DFT results

We ran HSE06 on RuRhCuGe (F-43m) and found that its calculated bandgap energy is 0.00 eV.

We ran r²SCAN+rVV10 on NpSc2Cs3Te6 (No. 12) and found that its calculated bandgap energy is 0.90 eV.